First-principles data

* NOs₂ [P6₃/mmc]: r2SCAN conventional cell volume (6 atoms) 67.85 Å³, volume per atom 11.31 Å³
* BrF₅Nb₂O₂ [P1]: r2SCAN+rVV10 conventional cell volume 175.9 Å³, number of formula units Z 1
* K₂O₇PaV₂ [C2/m]: r2SCAN+U conventional cell volume (24 atoms) 409.4 Å³
* TaAlRu3 [Cmcm]: SevenNet-0 (machine-learned potential) conventional cell volume 294.5 Å³, number of atoms in the cell 20